Computed values

| Formula | Method | Remark | Refractive index at 633 nm |
|---|---|---|---|
| amorphous In0.7Hf0.3O1.65 | r2SCAN with HSE06's shift | a learned potential made the glass | 2.078 |
| amorphous Sn0.62Zn0.38O1.62 | r2SCAN with HSE06's shift | a learned potential made the glass | 2.063 |
| amorphous In62Zn24Al14 oxide | r2SCAN with HSE06's shift | a learned potential made the glass | 2.063 |
| amorphous Sn50In29Mg21 oxide | r2SCAN with HSE06's shift | a learned potential made the glass | 2.028 |
| amorphous Si0.44H0.24C0.2N0.12 (mass density 2.240 g cm⁻³) | r2SCAN with HSE06's shift | a learned potential made the glass; this method failed a lab check: refractive index | 2.477 |
| amorphous Si0.08B0.09C0.78N0.05 (mass density 3.133 g cm⁻³) | r2SCAN with HSE06's shift | a learned potential made the glass; this method failed a lab check: refractive index | 2.889 |